Computed values

Formula & Symmetry & System & Functional & Remark & Result \\
\hline
Sr2Zr7O16 & R-3 & electrons & HSE06 with spin–orbit coupling & - & thermopower S with 1e+18 carriers/cm³ at room temperature -736 uV/K; thermopower S with 1e+19 carriers/cm³ at room temperature -538 uV/K; thermopower S with 1e+20 carriers/cm³ at room temperature -340 uV/K; thermopower S with 1e+21 carriers/cm³ at room temperature -144 uV/K \\
D88 Mn$_{5}$Ge$_{3}$ & - & - & GGA-PBEsol & - & compression modulus 141 GPa \\
Na$_{2}$CaOsCl$_{8}$ & P2/m, No. 10 & - & r2SCAN+rVV10 & - & formation energy per atom -1.6 eV per atom \\
Pr$_{4}$NS$_{3}$Cl$_{3}$ & P6$_{3}$mc, No. 186 & (21$\bar{3}$0) facet, top layer Cl (out of SCl), then SCl (out of PrNSCl), a half-occupied layer of Pr, a half-occupied layer of Pr, SCl, a half-occupied layer of Pr, PrN (out of PrNSCl), S (out of SCl) and SCl & r²SCAN & 4f levels left out & lowest empty surface level below the bottom of the conduction band 0.12 eV; tensile surface stress τ averaged over in-plane directions 0.3 N/m \\
CsMo3S3 & P63/m & - & optB86b-vdW & - & D$_{calc}$ 5.25 g/cm3; energy above the lowest-energy combination of other phases -56 meV per atom \\
Cu2Al2Se3S & C2 & - & HSEsol & - & formation energy per atom -0.9 eV per atom \\
Tm$_{6}$UO$_{12}$ & R$\bar{3}$, No. 148 & Mg at the Tm position (Mg$_{\mathrm{Tm}}$), Δμ at the growth limit of lowest defect ΔH$_{f}$ & r2SCAN with HSE06 band edges & - & formation energy (charge +1, Fermi level at VBM) 1.01 eV; formation energy (charge 0, Fermi level at VBM) 1.94 eV; formation energy (charge -1, Fermi level at VBM) 3.17 eV \\
Ca$_{2}$PdAl$_{3}$ & P6$_{3}$/mmc, No. 194 & - & r²SCAN & - & EFG V$_{zz}$ (Ca) 1.01 ×10²¹ V/m²; electric field gradient asymmetry η at the calcium nucleus 0.00; Ca quadrupolar coupling magnitude 0.991 MHz; highest pure quadrupole resonance frequency of calcium 0.212 MHz; EFG V$_{zz}$ (Pd) -0.73 ×10²¹ V/m²; electric field gradient asymmetry η at the palladium nucleus 0.00 \\
C$_{24}$H$_{32}$Br$_{2}$N$_{4}$O$_{6}$ & P$\bar{1}$, No. 2 & - & r2SCAN+rVV10 & - & electron occupation of the 2p subshell per carbon atom 2.7; centre of gravity of the occupied C 2p states with respect to the top of the valence band -4.95 eV; electron occupation of the 1s subshell per hydrogen atom 0.7; centre of gravity of the occupied H 1s states with respect to the top of the valence band -5.29 eV; electron occupation of the 2p subshell per oxygen atom 4.6; centre of gravity of the occupied O 2p states with respect to the top of the valence band -3.70 eV \\
Bi2MgS4 & C2/m & S vacancy, site 4i at 0.17 0 0.68 & r2SCAN with HSE06 band edges & further charges may be stable & ZPL (h⁺ capture at q = 0) 1.17 eV; Franck–Condon shift for hole capture at charge 0 0.48 eV; mean energy of the phonons coupled to hole capture by a centre of charge 0 18 meV; lower limit of the Huang-Rhys parameter for hole capture at q = 0 26.9; classical activation energy for non-radiative capture of a hole by the defect with charge 0 0.25 eV; peak emission energy E$_{em}$ for hole capture at charge 0 (if radiative) 0.69 eV \\
BN & Fmm2 & +4.5% shear strain between [100] and [010] & rVV10 & - & softest optical mode frequency at q = 0 (negative if unstable) 749.1 cm^-1 \\
Fe$_{3}$CoRh$_{2}$ & Cmmm, No. 65 & - & r²SCAN & - & magnetic moment 2.3 μB per atom \\
Ti$_{4}$WCu$_{3}$ & P4/mmm, No. 123 & - & r²SCAN & - & cell volume per atom 15 Å^3/atom \\
ε-ZrH2 & I4/mmm & - & r²SCAN & - & electron occupation of the 4d subshell per zirconium atom 3.2; mean energy of the filled zirconium 4d states measured from the Fermi level -3.29 eV; electron occupation of the 1s subshell per hydrogen atom 1.1; mean energy of the filled hydrogen 1s states measured from the Fermi level -6.33 eV \\
GeNbTe$_{6}$ & C2/m, No. 12 & - & r2SCAN+rVV10 & - & barrier height for layer gliding 5.80 meV Å⁻²; sliding energy barrier (higher value if there are two interlayer gaps) 5.80 meV Å⁻² \\
alpha-pentalithium aluminate & - & Li vacancy (V$_{\mathrm{Li}}$), 8c site (0.14, 0.1, 0.39) & r2SCAN with HSE06 band edges & further charges may be stable & unpaired electron count at charge 0 1; unpaired electron count at charge -1 0.00 \\
WO$_{3}$ glass & - & Mo at the W position (Mo$_{\mathrm{W}}$) & HSE & this method failed its lab check; a learned potential made the glass & site-to-site spread (1σ) of the (+1/0) transition level above the valence band maximum 0.23 eV; site-to-site spread (1σ) of the (0/-1) transition level above the valence band maximum 0.30 eV; site-to-site spread (1σ) of the (-1/-2) transition level above the valence band maximum 0.21 eV \\
Cs$_{2}$ZnNp$_{2}$S$_{6}$ & C2/m, No. 12 & - & r2SCAN+rVV10 shifted to the HSE06 gap & - & static index of refraction (electronic only) 2.20; electronic dielectric constant 4.85; 589 nm refractive index 2.35; double refraction at long wavelengths 0.221; birefringence at a wavelength of 589 nm 0.324; energy at which direct absorption first reaches 1 per micrometre 2.44 eV \\
FeCo$_{2}$ & Cmcm, No. 63 & - & r²SCAN & - & spontaneous magnetization 2.30 T; spin polarization at E$_{F}$ -60 % \\
Zr$_{3}$Zn & Pmmm, No. 47 & - & HSE & - & softest optical mode frequency at q = 0 (negative if unstable) 107.4 cm^-1 \\
PtAuAl4 & P4/mmm & - & r²SCAN & - & electrical resistivity along the a axis at room temperature 6.7 μΩ cm; electrical resistivity along the c axis at room temperature 7.3 μΩ cm \\
NaBiCoCl$_{6}$ & P$\bar{3}$1c, No. 163 & - & r2SCAN+U+rVV10 & - & energy offset ΔE to the next same-spin valence band 0.09 eV \\
Ti$_{3}$Ga & Pm$\bar{3}$n, No. 223 & - & HISS & - & calculated band gap 0.0 eV \\
V$_{6}$W$_{5}$Cr & Immm, No. 71 & - & r²SCAN & - & EFG V$_{zz}$ (Cr) -0.15 ×10²¹ V/m²; electric field gradient asymmetry η at the chromium nucleus 0.44; Cr quadrupolar coupling magnitude 0.538 MHz; highest pure quadrupole resonance frequency of chromium 0.277 MHz \\
CsKSiTeS$_{2}$ & C2/m, No. 12 & - & r2SCAN+rVV10 & - & m$_{e}$* (DOS) 1.1 m₀; N$_{c}$ at room temperature 3e+19 cm^-3; energy separation between the two lowest conduction bands 0.55 eV; effective mass of holes 1.3 m₀; m$_{h}$* (DOS) 1.3 m₀; N$_{V}$ (300 K) 3.7e+19 cm^-3 \\
Zr$_{3}$CN$_{2}$ & Immm, No. 71 & - & r²SCAN & - & unscreened free-carrier plasma energy ħω_p 6.80 eV; minimum Drude plasma frequency over polarization directions 5.92 eV; first (lowest) plasmon energy 15.55 eV; localised surface plasmon Q factor (−ε$_{1}$/ε$_{2}$) for 633 nm light 2.4; total solar absorptance of an opaque surface 31 %; VLT (10 nm film) 75 % \\
YIr$_{3}$Si$_{2}$ & Imma, No. 74 & - & r²SCAN & - & density of states at the Fermi level with spin-orbit coupling 0.24 per eV per atom; atomisation energy per atom including spin-orbit effects 6.44 eV per atom \\
La$_{4}$CoIn$_{12}$ & Im$\bar{3}$m, No. 229 & - & r²SCAN & - & EFG V$_{zz}$ (La) 4.99 ×10²¹ V/m²; electric field gradient asymmetry η at the lanthanum nucleus 0.05; La quadrupolar coupling magnitude 24.8 MHz; highest pure quadrupole resonance frequency of lanthanum 5.32 MHz; EFG V$_{zz}$ (Co) -1.08 ×10²¹ V/m²; electric field gradient asymmetry η at the cobalt nucleus 0.98 \\
NaAt & Fm-3m & - & r2SCAN shifted to the HSE06 gap with spin–orbit coupling & - & static index of refraction (electronic only) 2.02; electronic dielectric constant 4.10; 589 nm refractive index 2.15; energy at which direct absorption first reaches 1 per micrometre 2.54 eV; calculated absorption onset energy minus bandgap 0.03 eV; energy at which direct absorption first reaches 10 per micrometre 3.94 eV \\
NaCrP2S6 & P21/c & - & r²SCAN & - & distance to the convex hull 12 meV per atom; cohesive energy per atom 3.63 eV per atom; D$_{calc}$ 2.38 g/cm3 \\
Sc$_{6}$GaSn$_{2}$ & P$\bar{6}$2m, No. 189 & - & r²SCAN & - & spin contribution to the total magnetic moment with SOC 5.12 μB per formula unit \\
BaSr$_{3}$Ti$_{2}$Ge$_{2}$O$_{12}$ & P4/mmm, No. 123 & - & r2SCAN+rVV10 & - & formation energy per atom -3.0 eV per atom \\